First-principles data

At the a search for surface states (r²SCAN) level, CdAl4As4S (Pmn21) (face: (1 0 0)) shows a calculated energy range of the band gap covered by surface states of 0.39 eV, a calculated extent of occupied surface states into the band gap of 0.00 eV and a calculated extension of empty surface states into the gap from the conduction band edge of 0.39 eV.